Dy2AlGe2 (space group P4/mbm) by r2SCAN -> nearest neighbours (Ge–Ge) 2.53 Å, nearest neighbours (Al–Ge) 2.73 Å, nearest neighbours (Dy–Ge) 2.88 Å
ScInSe3 (space group Cmc21), electrons by r²SCAN with spin–orbit coupling (remark: The undoped crystal's own electrons and holes change the coefficient by 10 μV/K or more up to 10¹⁸ per cm³ at 900 K, and the second set's often at heavier doping and lower temperature too. Those values hang on the gap, and on giving electrons and holes the same relaxation time. r2SCAN usually makes a gap too narrow. HSE06 gives these bands a gap of 1.29 eV) -> Seebeck coefficient at 600 K (doping 1e+18 per cm³) -613 μV/K, Seebeck coefficient at 600 K (doping 1e+19 per cm³) -416 μV/K, Seebeck coefficient at 600 K (doping 1e+20 per cm³) -218 μV/K, Seebeck coefficient at 600 K (doping 1e+21 per cm³) -52 μV/K
Ta6Nb3Mo (space group P21/m) by r2SCAN -> mean Bader charge (Ta) 0.04 e, mean Bader charge (Nb) 0.13 e, mean Bader charge (Mo) -0.65 e
YScNi2 (space group P4/mmm) by r2SCAN -> permittivity at 633 nm (ε1) -1.2, permittivity at 633 nm (ε2) 9.2
SrPd2GeSi (space group I4mm) by r2SCAN -> energy of formation -0.75 eV per atom
β-BaO2H2 (001)/hexagonal SrAgP (0001) by r²SCAN+rVV10 -> work of separation 1.25 J/m², shortest distance across 2.47 Å, interface dipole -0.55 eV
Ta5GaSi2 (space group I4/mcm) by r2SCAN (remark: metallic, and in good metals electrons carry most of the heat) -> bulk over shear modulus 1.53, longitudinal sound speed 5.56 km/s, transverse sound speed 3.29 km/s, mean sound speed 3.64 km/s, Debye temperature 429 K, minimum lattice thermal conductivity 1.1 W/(m K)
Ca2Pt2Sn (space group Immm) by r2SCAN -> electrons per atom (filled shells, Pt 5d) 9.3, band centre from the Fermi level (filled shells, Pt 5d) -3.18 eV, electrons per atom (filled shells, Sn 5s) 1.6, band centre from the Fermi level (filled shells, Sn 5s) -7.68 eV, electrons per atom (filled shells, Sn 5p) 3.4, band centre from the Fermi level (filled shells, Sn 5p) -2.85 eV
Ca2FePt3Si4 (space group P-4m2) by r2SCAN -> electrons per atom (filled shells, Fe 3d) 6.8, band centre from the Fermi level (filled shells, Fe 3d) -2.41 eV, electrons per atom (filled shells, Pt 5d) 9.0, band centre from the Fermi level (filled shells, Pt 5d) -4.48 eV, electrons per atom (filled shells, Si 3p) 3.1, band centre from the Fermi level (filled shells, Si 3p) -3.81 eV
orthorhombic Ru5Si3 (010)/orthorhombic Ta5B6 (010) by r²SCAN+rVV10 -> shortest distance across 2.01 Å
Am2Zr2O7 (space group Fd-3m) by r2SCAN -> field gradient Vzz (Zr) 14.3 ×10²¹ V/m², field gradient's asymmetry (Zr) 0.00, quadrupole coupling size (Zr) 60.7 MHz, highest NQR line (Zr) 18.2 MHz
ZnAlON (space group Pmc21), substitutional Mg on the Al site (Mg_{Al}) by r²SCAN with HSE06 band edges (remark: further charges may be stable) -> unpaired electrons (charge 0) 1, unpaired electrons (charge -1) 0.00